Simulation summary

Crystal, Symmetry, Case, Functional, Remark, Result
alpha-PbO2-type GeO2, Pbcn, +5.4% shear strain between [001] and [010], PET-OMAD-S (machine-learned potential), -, energy difference ΔE with respect to the unstrained lattice 10.41 meV/atom; shearing stress 6.675 GPa
Bi₃InMo₂O₁₂, No. 15, -, r2SCAN, -, principal component of the electric field gradient at the indium site -8.45 ×10²¹ V/m²; In quadrupolar asymmetry parameter η_Q 0.07; absolute value of eQV_zz/h at the indium nucleus 158 MHz; In NQR frequency ν_NQR (highest line) 26.3 MHz; principal component of the electric field gradient at the molybdenum site 4.61 ×10²¹ V/m²; Mo quadrupolar asymmetry parameter η_Q 0.53
RbMgBrCl₂, No. 123, -, r2SCAN+rVV10 shifted to the HSE06 gap, -, RI at 589 nm (polarization ⊥ c) 1.74; c-axis refractive index at 589 nm 1.76
a-Co₇₀W₅B₂₅, -, -, r2SCAN, a learned potential made the glass; this method failed its lab check, lattice thermal conductivity κ_L at 300 K 0.83 W/mK
Cs2RuCl5Br, I4mm, -0.75% uniaxial strain along [100], PBEsol+DMFT, -, max. long-lived d moment (PM state) 1.750 μB; max. instantaneous d moment 2.132 μB
Y₆SnSiC₂, No. 225, -, r2SCAN, -, calculated bandgap 0.00 eV
Ba3Ca3As2P4, P-62m, -, r2SCAN+rVV10, -, calculated smallest valence-to-conduction band separation at the same k-point 0.64 eV
indium sulfide iodide (InSI), No. 59, -, r2SCAN+rVV10, -, CBM effective mass 0.53 m₀
CdInGaSe₂Te₂, No. 5, -, r2SCAN, -, lowest ω_opt(Γ) (< 0 if imaginary) 49.31 cm⁻¹; ε_∞ (isotropic average) 7.372; directionally averaged long-wavelength refractive index 2.715
Sc₂Pd₇Au₃, No. 69, -, r2SCAN, -, cell volume per atom 16.1 Å³ per atom
BAl₃Sb₄, No. 160, pressurized to 1 GPa, TASK, doubtful: so small a gap may close between the k-points, calculated bandgap 0.03 eV
Hf₃NiRhAuAl₃, No. 174, -, r2SCAN, -, unscreened Drude plasma energy 3.16 eV; smallest eigenvalue of the unscreened plasma frequency tensor 0.77 eV; lowest-energy plasmon 16.51 eV; absorptance averaged over the solar spectrum in the opaque limit 43 %; visible light transmittance of a 10 nm film 19 %; spectral width of the hyperbolic regime 0.35 eV
Cu2AuSnSe4, I-42m, -, r2SCAN, -, "ε″ (interband, 3 eV) 5.9; ε″ (interband, 5 eV) 7.9"
Y₂Zn₃Si, No. 25, -, r2SCAN, -, lightness (L*) 72; a* value 7; CIELAB yellow-blue coordinate b* 15; CIELAB chroma 16
Sm₃Cu₃Sb₄, No. 220, -, r2SCAN, -, cell volume per atom 22.6 Å³ per atom
KRhTeSe, R3m, -, rev-vdW-DF2, -, calculated bandgap 0.66 eV
Sc₅AsSe₄, No. 71, "(001) slab, half a plane of ScSe termination above ScSe and, on the other side, half a plane of ScSe termination above Se", r2SCAN, -, mean E_surf 0.78 J/m^2; azimuthally averaged mean surface stress (tensile > 0) 0.9 N/m
Sr2TaMoO6, P21/c, -, r2SCAN, -, Curie-Weiss temperature θ_CW -428 K
P42/n Zr3Ge(110) on P31c Si3N4(10-10), -, -, r2SCAN+rVV10, this method failed a lab check: work of separation, work of separation per unit area 4.06 J/m^2
Sc2ZrNi4Si4, Immm, -, r2SCAN, -, B_0 161 GPa
melt-quenched amorphous Hf₀.₆La₀.₄O₀.₇₉N₀.₆₇₃, -, -, r2SCAN+rVV10, a learned potential made the glass, specific heat capacity in the harmonic approximation at 500 K 0.303 J g⁻¹ K⁻¹; specific heat capacity in the harmonic approximation at 600 K 0.311 J g⁻¹ K⁻¹
GaSF, No. 160, -, HSE06+D3, without LO-TO splitting, highest optical phonon frequency at Γ 648 cm⁻¹
La₃BiO₆, No. 148, -, r2SCAN, -, VB1–VB2 splitting 0.28 eV
dicalcium hexaborate (Ca₂B₆O₁₁), No. 14, "substitutional F on the O site (F_O), Wyckoff 4e, fractional coordinates (0.07, 0.2, 0.15), defect formation energy minimized over allowed chemical potentials", r2SCAN with HSE06 band edges, -, "defect formation energy ΔH_D,q (q = +1, E_F = E_V) -2.82 eV; defect formation energy ΔH_D,q (q = 0, E_F = E_V) 3.09 eV; defect formation energy ΔH_D,q (q = -1, E_F = E_V) 7.72 eV"
KCu₂H₃Se₂O₁₀, No. 12, -, HSE06, -, largest sphere-integrated Cu moment magnitude 0.79 μB
CdBe₃Se₃Te, No. 160, -, SevenNet-l3i5 (machine-learned potential), without LO-TO splitting, highest optical phonon frequency at Γ 460 cm⁻¹
Sc₄Au₃Al, No. 166, -, r2SCAN, -, "ε″ (interband, 3 eV) 11; ε″ (interband, 5 eV) 7.4"
Mn₃Sn₂, No. 166, -, r2SCAN, -, product of resistivity and electron mean free path along the least favourable axis 33.0 ×10⁻¹⁶ Ω m²
MnCoC, No. 14, -, r2SCAN, -, calculated bandgap 0.00 eV
melt-quenched amorphous (SiO₂)₀.₄₆₂(La₂O₃)₀.₁₈₃(ZrO₂)₀.₃₅₅, -, -, r2SCAN+rVV10, a learned potential made the glass; this method failed its lab check; its conductivities tend to be low, thermal conductivity at 100 K from Allen-Feldman theory 0.366 W/mK; thermal conductivity at 150 K from Allen-Feldman theory 0.490 W/mK; thermal conductivity at 200 K from Allen-Feldman theory 0.576 W/mK; thermal conductivity at 250 K from Allen-Feldman theory 0.637 W/mK; thermal conductivity at 400 K from Allen-Feldman theory 0.738 W/mK; thermal conductivity at 500 K from Allen-Feldman theory 0.771 W/mK
CaNi₂Ga, No. 166, -, r2SCAN, -, G-modulus 51.3 GPa; modulus of elasticity 132 GPa; Poisson's ratio σ 0.29; ρ 6.14 g/cm³; K 102 GPa; universal elastic anisotropy (A_U) 0.14
SrMnF₄, No. 36, -, r2SCAN+U shifted to the HSE06 gap, -, direct absorption edge (α = 1 μm⁻¹) 6.28 eV; calculated energy difference ΔE (absorption onset minus band gap) 1.33 eV; direct absorption edge (α = 10 μm⁻¹) 7.93 eV; α_direct at λ = 589 nm 0.00 per μm; maximum theoretical PV efficiency for a 0.5-micrometer-thick absorber (direct absorption only) 0.0 %